First-principles data

BaPtPdIn2 [P4/nmm] by DFT-r2SCAN -> conventional cell volume 245.7 Å³, number of formula units Z 2
ZrGeTe [P4/nmm] by DFT-r2SCAN -> unit cell volume (6 atoms) 142.6 Å³
CrB-type WB by DFT-HSE06 -> volume of the unit cell 82.19 Å³, number of formula units Z 4, volume per atom 10.27 Å³
antiperovskite Ni3ZnC by DFT-HSE06 -> volume of the conventional unit cell 51.91 Å³, number of formula units Z 1